DFT results

BaGa2PaBr8 (P2/m) by r²SCAN+rVV10 shifted to the HSE06 gap → long-wavelength refractive index 1.84, optical dielectric constant 3.38, 589 nm refractive index 1.88, birefringence Δn at long wavelengths 0.051, birefringence at 589 nm 0.056, constringence 29